Al4Ge2Mn3 (Fdd2, orthorhombic), double counting: fixed, bands: r2scan, kelvin: 600 by r2SCAN+DMFT at 600 K with a fixed double counting -> relative resistivity variation (assumed scattering rate 1/τ → 0.1/τ) 31 %, paramagnetic DMFT electronic thermal conductivity at 600 K 1.8 W/m-K
MoFe2 Laves phase (P63/mmc) by r2SCAN+DMFT at 600 K with a fixed double counting -> relative resistivity variation (assumed scattering rate 1/τ → 0.1/τ) 32 %, paramagnetic DMFT electronic thermal conductivity at 600 K 21.1 W/m-K